First-principles data

Crystal, Space group, Functional, Result
tetragonal CaSbTe2F, "P4/nmm, tetragonal", r²SCAN+rVV10, plasmonic quality −ε1/ε2 at 633 nm 0.09; sunlight absorbed by an opaque piece 44 %; width of hyperbolic range 0.81 eV; mean interband ε2 from 800 to 2500 nm 47
tetragonal MgRhPd2B (magnesium rhodium palladium boride), "P4/mmm, tetragonal", r²SCAN, plasmonic quality −ε1/ε2 at 633 nm 0.02; sunlight absorbed by an opaque piece 39 %; daylight through a 10 nm film 15 %; width of hyperbolic range 0.00 eV; mean interband ε2 from 800 to 2500 nm 36
tetragonal Y2Sc2Ga2O (yttrium scandium gallium oxide), "I4/mmm, tetragonal", r²SCAN, plasmonic quality −ε1/ε2 at 633 nm 0.04; sunlight absorbed by an opaque piece 47 %; daylight through a 10 nm film 34 %; width of hyperbolic range 0.00 eV; mean interband ε2 from 800 to 2500 nm 31
hexagonal intermetallic Sr5Al5Bi, "P-6m2, hexagonal", r²SCAN, plasmonic quality −ε1/ε2 at 633 nm 0.17; sunlight absorbed by an opaque piece 46 %; daylight through a 10 nm film 27 %; width of hyperbolic range 0.00 eV; mean interband ε2 from 800 to 2500 nm 27